r2SCAN meta-GGA run on Mn3ZnC (Pm-3m) (remark: the magnetic order is undecided) finished: modulus of the electron spin polarization P(EF) = 13 %, energy gain of the FM state over the most stable alternative spin configuration = 2 meV per magnetic atom